Calculated properties

P2 Sr1 Zn2 (space group No. 164), hole-type charge carriers | HSE06 + SOC | (PF/τ)_max (300 K): 7.0 ×10¹⁰ W/(m K² s) | (PF/τ)_max (600 K): 24 ×10¹⁰ W/(m K² s) | (PF/τ)_max (900 K): 45 ×10¹⁰ W/(m K² s)
CaC2-type BaC2, hole-type charge carriers | r2SCAN + SOC | (PF/τ)_max (300 K): 94 ×10¹⁰ W/(m K² s) | (PF/τ)_max (600 K): 110 ×10¹⁰ W/(m K² s) | (PF/τ)_max (900 K): 120 ×10¹⁰ W/(m K² s)
Ge3 Se1 Te2 (space group No. 59), hole-type charge carriers | r2SCAN + SOC (remark: The undoped crystal's own electrons and holes change the coefficient by 10 μV/K or more up to 10¹⁹ per cm³ at 600 K and up to 10²⁰ at 900 K, and the second set's often at heavier doping and lower temperature too. Those values hang on the gap, and on giving electrons and holes the same relaxation time. r2SCAN usually makes a gap too narrow. HSE06 gives these bands a gap of 0.44 eV) | maximum PF/τ at 300 K with a Seebeck coefficient of at least 100 μV/K in magnitude: 9.8 ×10¹⁰ W/(m K² s) | maximum PF/τ at 600 K with a Seebeck coefficient of at least 100 μV/K in magnitude: 65 ×10¹⁰ W/(m K² s)
orthorhombic GeS, conduction-band electrons | HSE06 + SOC | (PF/τ)_max (300 K): 26 ×10¹⁰ W/(m K² s) | (PF/τ)_max (600 K): 60 ×10¹⁰ W/(m K² s) | (PF/τ)_max (900 K): 94 ×10¹⁰ W/(m K² s)
Ba1 Ge1 O6 Te1 (space group No. 149), conduction-band electrons | HSE06 + SOC | (PF/τ)_max (300 K): 2.9 ×10¹⁰ W/(m K² s) | (PF/τ)_max (600 K): 7.8 ×10¹⁰ W/(m K² s) | (PF/τ)_max (900 K): 14 ×10¹⁰ W/(m K² s)
La6 O12 U1 (space group No. 148), hole-type charge carriers | r2SCAN + SOC (remark: The holes are so heavy that they may hop rather than move in bands, which the calculation assumes) | (PF/τ)_max (300 K): 14 ×10¹⁰ W/(m K² s) | (PF/τ)_max (600 K): 13 ×10¹⁰ W/(m K² s) | (PF/τ)_max (900 K): 11 ×10¹⁰ W/(m K² s)
B1 Rb1 S2 (space group No. 167), conduction-band electrons | HSE06 + SOC | (PF/τ)_max (300 K): 13 ×10¹⁰ W/(m K² s) | (PF/τ)_max (600 K): 15 ×10¹⁰ W/(m K² s) | (PF/τ)_max (900 K): 16 ×10¹⁰ W/(m K² s)
Y2CF2 (space group P-3m1), electrons | r2SCAN + SOC | (PF/τ)_max (300 K): 12 ×10¹⁰ W/(m K² s) | (PF/τ)_max (600 K): 34 ×10¹⁰ W/(m K² s) | (PF/τ)_max (900 K): 61 ×10¹⁰ W/(m K² s)
Ge2 Mg1 Se3 (space group No. 71), conduction-band electrons | r2SCAN + SOC (remark: The undoped crystal's own electrons and holes change the coefficient by 10 μV/K or more up to 10¹⁹ per cm³ at 900 K, and the second set's often at heavier doping and lower temperature too. Those values hang on the gap, and on giving electrons and holes the same relaxation time. r2SCAN usually makes a gap too narrow. HSE06 gives these bands a gap of 0.88 eV) | (PF/τ)_max (300 K): 36 ×10¹⁰ W/(m K² s) | (PF/τ)_max (600 K): 110 ×10¹⁰ W/(m K² s) | (PF/τ)_max (900 K): 180 ×10¹⁰ W/(m K² s)
CNAS (Ca3Al3NbSi2O14), hole-type charge carriers | HSE06 + SOC (remark: The holes are so heavy that they may hop rather than move in bands, which the calculation assumes) | (PF/τ)_max (300 K): 15 ×10¹⁰ W/(m K² s) | (PF/τ)_max (600 K): 18 ×10¹⁰ W/(m K² s) | (PF/τ)_max (900 K): 18 ×10¹⁰ W/(m K² s)
15R-SiC (space group R3m), holes | r2SCAN + SOC | (PF/τ)_max (300 K): 13 ×10¹⁰ W/(m K² s) | (PF/τ)_max (600 K): 33 ×10¹⁰ W/(m K² s) | (PF/τ)_max (900 K): 54 ×10¹⁰ W/(m K² s)
Be1 Hg3 Se4 (space group No. 121), conduction-band electrons | HSE06 + SOC | (PF/τ)_max (300 K): 1.1 ×10¹⁰ W/(m K² s) | (PF/τ)_max (600 K): 2.8 ×10¹⁰ W/(m K² s) | (PF/τ)_max (900 K): 5.2 ×10¹⁰ W/(m K² s)
Cl4 K2 Mg1 (space group No. 139), conduction-band electrons | HSE06 + SOC | (PF/τ)_max (300 K): 2.7 ×10¹⁰ W/(m K² s) | (PF/τ)_max (600 K): 7.3 ×10¹⁰ W/(m K² s) | (PF/τ)_max (900 K): 13 ×10¹⁰ W/(m K² s)
BaSn(BO3)2 (space group R-3), holes | HSE06 + SOC (remark: The holes are so heavy that they may hop rather than move in bands, which the calculation assumes) | (PF/τ)_max (300 K): 22 ×10¹⁰ W/(m K² s) | (PF/τ)_max (600 K): 21 ×10¹⁰ W/(m K² s) | (PF/τ)_max (900 K): 20 ×10¹⁰ W/(m K² s)
SiAsTe3 (space group R-3), electrons | HSE06 + SOC | (PF/τ)_max (300 K): 12 ×10¹⁰ W/(m K² s) | (PF/τ)_max (600 K): 32 ×10¹⁰ W/(m K² s) | (PF/τ)_max (900 K): 47 ×10¹⁰ W/(m K² s)
trigonal K1.5Na0.5SeO4, hole-type charge carriers | HSE06 + SOC (remark: The holes are so heavy that they may hop rather than move in bands, which the calculation assumes) | (PF/τ)_max (300 K): 17 ×10¹⁰ W/(m K² s) | (PF/τ)_max (600 K): 19 ×10¹⁰ W/(m K² s) | (PF/τ)_max (900 K): 18 ×10¹⁰ W/(m K² s)
SnO (space group Cmce), holes | r2SCAN + SOC | (PF/τ)_max (300 K): 12 ×10¹⁰ W/(m K² s) | (PF/τ)_max (600 K): 39 ×10¹⁰ W/(m K² s) | (PF/τ)_max (900 K): 69 ×10¹⁰ W/(m K² s)
GeSi2As3 (space group C2/m), holes | r2SCAN + SOC (remark: The undoped crystal's own electrons and holes change the coefficient by 10 μV/K or more up to 10¹⁸ per cm³ at 900 K, and the second set's often at heavier doping and lower temperature too. Those values hang on the gap, and on giving electrons and holes the same relaxation time. r2SCAN usually makes a gap too narrow. HSE06 gives these bands a gap of 1.24 eV) | (PF/τ)_max (300 K): 9.9 ×10¹⁰ W/(m K² s) | (PF/τ)_max (600 K): 17 ×10¹⁰ W/(m K² s) | (PF/τ)_max (900 K): 24 ×10¹⁰ W/(m K² s)
CdSnP2 chalcopyrite, conduction-band electrons | r2SCAN + SOC | maximum PF/τ at 600 K with a Seebeck coefficient of at least 100 μV/K in magnitude: 2.9 ×10¹⁰ W/(m K² s)
Ag1 Cd2 Ga1 Se4 (space group No. 121), conduction-band electrons | r2SCAN + SOC | (PF/τ)_max (300 K): 1.2 ×10¹⁰ W/(m K² s) | (PF/τ)_max (600 K): 3.4 ×10¹⁰ W/(m K² s) | (PF/τ)_max (900 K): 6.1 ×10¹⁰ W/(m K² s)
Al1 La1 S4 Sr1 (space group No. 11), conduction-band electrons | HSE06 + SOC | maximum PF/τ at 300 K with a Seebeck coefficient of at least 100 μV/K in magnitude: 3.1 ×10¹⁰ W/(m K² s)
Ag2HgSiTe2Se2 (space group C2), electrons | HSE06 + SOC | (PF/τ)_max (300 K): 4.7 ×10¹⁰ W/(m K² s) | (PF/τ)_max (600 K): 16 ×10¹⁰ W/(m K² s) | (PF/τ)_max (900 K): 29 ×10¹⁰ W/(m K² s)
Ba2AuInO4 (space group P4/mmm), electrons | r2SCAN + SOC | (PF/τ)_max (300 K): 14 ×10¹⁰ W/(m K² s) | (PF/τ)_max (600 K): 35 ×10¹⁰ W/(m K² s) | (PF/τ)_max (900 K): 55 ×10¹⁰ W/(m K² s)
F6 Na1 Rb2 Rh1 (space group No. 225), conduction-band electrons | r2SCAN + SOC | (PF/τ)_max (300 K): 14 ×10¹⁰ W/(m K² s) | (PF/τ)_max (600 K): 21 ×10¹⁰ W/(m K² s) | (PF/τ)_max (900 K): 21 ×10¹⁰ W/(m K² s)
CdSnSbP (space group I212121), holes | HSE06 + SOC | maximum PF/τ at 300 K with a Seebeck coefficient of at least 100 μV/K in magnitude: 4.4 ×10¹⁰ W/(m K² s) | maximum PF/τ at 600 K with a Seebeck coefficient of at least 100 μV/K in magnitude: 17 ×10¹⁰ W/(m K² s) | maximum PF/τ at 900 K with a Seebeck coefficient of at least 100 μV/K in magnitude: 38 ×10¹⁰ W/(m K² s)
Ag2GeTeS2 (space group Imm2), holes | HSE06 + SOC | (PF/τ)_max (300 K): 5.0 ×10¹⁰ W/(m K² s) | (PF/τ)_max (600 K): 13 ×10¹⁰ W/(m K² s) | (PF/τ)_max (900 K): 24 ×10¹⁰ W/(m K² s)
Bi2 O6 W1 (space group No. 36), conduction-band electrons | HSE06 + SOC | (PF/τ)_max (300 K): 6.7 ×10¹⁰ W/(m K² s) | (PF/τ)_max (600 K): 13 ×10¹⁰ W/(m K² s) | (PF/τ)_max (900 K): 20 ×10¹⁰ W/(m K² s)
Au1 Ga1 O2 (space group No. 166), conduction-band electrons | r2SCAN + SOC (remark: The undoped crystal's own electrons and holes change the coefficient by 10 μV/K or more up to 10¹⁸ per cm³ at 300 K, up to 10¹⁹ at 600 K and up to 10²⁰ at 900 K, and the second set's often at heavier doping and lower temperature too. Those values, of which some even have their sign reversed, hang on the gap, and on giving electrons and holes the same relaxation time. r2SCAN usually makes a gap too narrow. HSE06 gives these bands a gap of 0.94 eV) | (PF/τ)_max (300 K): 2.9 ×10¹⁰ W/(m K² s) | (PF/τ)_max (600 K): 7.6 ×10¹⁰ W/(m K² s) | (PF/τ)_max (900 K): 13 ×10¹⁰ W/(m K² s)
TeO2 (space group Fdd2), electrons | r2SCAN + SOC | maximum PF/τ at 300 K with a Seebeck coefficient of at least 100 μV/K in magnitude: 3.5 ×10¹⁰ W/(m K² s)
In2 S1 Se3 Zn1 (space group No. 1), conduction-band electrons | r2SCAN + SOC | (PF/τ)_max (300 K): 1.6 ×10¹⁰ W/(m K² s) | (PF/τ)_max (600 K): 4.3 ×10¹⁰ W/(m K² s) | (PF/τ)_max (900 K): 7.7 ×10¹⁰ W/(m K² s)
Ba3 Hf1 O9 Ti2 (space group No. 164), hole-type charge carriers | r2SCAN + SOC | (PF/τ)_max (300 K): 36 ×10¹⁰ W/(m K² s) | (PF/τ)_max (600 K): 59 ×10¹⁰ W/(m K² s) | (PF/τ)_max (900 K): 73 ×10¹⁰ W/(m K² s)
Pd3 Rb2 S4 (space group No. 69), hole-type charge carriers | r2SCAN + SOC (remark: The undoped crystal's own electrons and holes change the coefficient by 10 μV/K or more up to 10¹⁸ per cm³ at 900 K, and the second set's often at heavier doping and lower temperature too. Those values hang on the gap, and on giving electrons and holes the same relaxation time. r2SCAN usually makes a gap too narrow. HSE06 gives these bands a gap of 2.20 eV) | (PF/τ)_max (300 K): 8.2 ×10¹⁰ W/(m K² s) | (PF/τ)_max (600 K): 13 ×10¹⁰ W/(m K² s) | (PF/τ)_max (900 K): 14 ×10¹⁰ W/(m K² s)